Compound; Space group; System; Theory; Result
(010) ordered SrSe0.2S0.8 surface; #12; Sr5SeS4 termination above Sr5SeS4; r2SCAN+rVV10; "offset of occupied surface levels above the VB edge 0.58 eV; mean in-plane tensile surface stress 0.5 N/m"
Zr(SeO3)2; P21/c; (011) surface, ending in O over Se and O; r2SCAN; "offset of occupied surface levels above the VB edge 1.14 eV; mean in-plane tensile surface stress 0.3 N/m"
(10-10) Ta2CdBa3O9 surface; #164; a half-occupied layer of BaCdO termination above 2 O; r2SCAN; "offset of occupied surface levels above the VB edge 0.23 eV; empty surface state depth below E_C 0.94 eV; mean in-plane tensile surface stress 0.8 N/m"
monoclinic CsSnCl3; P21/c; (011) surface, ending in Cl over Cl and 2 Cs; r2SCAN+rVV10; "offset of occupied surface levels above the VB edge 0.67 eV; mean in-plane tensile surface stress 0.0 N/m"